Crystal & Space group & System & Method & Remark & Result \\
\hline
I7 Nb3 Te1 & P3m1, trigonal & O incorporated on the I sublattice (O$_\text{I}$), crystallographic site 3d, (x, y, z) = (0.83, 0.17, 0.74) & r²SCAN+rVV10 with HSE06 band edges & - & number of unpaired electrons per defect of charge +1 0.00; number of unpaired electrons per defect of charge 0 1; number of unpaired electrons per defect of charge -1 0.00 \\
Se2S & C2 & F on S's site & r²SCAN+rVV10 with HSE06 band edges & - & number of unpaired electrons per defect of charge +1 0.00; number of unpaired electrons per defect of charge 0 1; number of unpaired electrons per defect of charge -1 0.00 \\
Ag2Al2Se3S & C2 & Co on Al's site & r²SCAN with HSE06 band edges & further charges may be stable & number of unpaired electrons per defect of charge 0 4; number of unpaired electrons per defect of charge -1 3 \\
wolframite InNbO$_4$ & - & Nb-site vacancy (V$_\text{Nb}$) & r²SCAN with HSE06 band edges & further charges may be stable & number of unpaired electrons per defect of charge +3 4; number of unpaired electrons per defect of charge 0 1; number of unpaired electrons per defect of charge -1 0.00; number of unpaired electrons per defect of charge -4 1; number of unpaired electrons per defect of charge -5 0.00 \\
SrZnO2 & Pnma & O vacancy, site 4c at 0.05 0.25 0.74 & r²SCAN with HSE06 band edges & further charges may be stable & number of unpaired electrons per defect of charge +2 0.00; number of unpaired electrons per defect of charge +1 1; number of unpaired electrons per defect of charge 0 0.00 \\
Be1 Li1 P1 & P4/nmm, tetragonal & Cu incorporated on the Be sublattice (Cu$_\text{Be}$) & r²SCAN with HSE06 band edges & - & number of unpaired electrons per defect of charge 0 1; number of unpaired electrons per defect of charge -1 0.00 \\
Bi2Pt2O7 & Fd-3m & interstitial H & r²SCAN with HSE06 band edges & - & number of unpaired electrons per defect of charge +1 0.00; number of unpaired electrons per defect of charge 0 1 \\
Ge1 O1 & Pca2$_1$, orthorhombic & Mg incorporated on the Ge sublattice (Mg$_\text{Ge}$) & r²SCAN+rVV10 with HSE06 band edges & - & number of unpaired electrons per defect of charge 0 0.00; number of unpaired electrons per defect of charge -1 1; number of unpaired electrons per defect of charge -2 0.00 \\
Al1 Ga2 N3 & Imm2, orthorhombic & Ni incorporated on the Ga sublattice (Ni$_\text{Ga}$) & r²SCAN with HSE06 band edges & - & number of unpaired electrons per defect of charge +2 1; number of unpaired electrons per defect of charge +1 2; number of unpaired electrons per defect of charge 0 3; number of unpaired electrons per defect of charge -1 2 \\
rutile TiO$_2$ & P4$_2$/mnm, tetragonal & Ta in an interstitial position (Ta$_\text{i}$) & r²SCAN with HSE06 band edges & further charges may be stable & number of unpaired electrons per defect of charge +5 0.00; number of unpaired electrons per defect of charge +4 1 \\